Calculations on rhombohedral La6BiAsO12 in R-3 with r2SCAN yield a unit-cell volume (hexagonal axes, Z = 3) of 1041 Å³.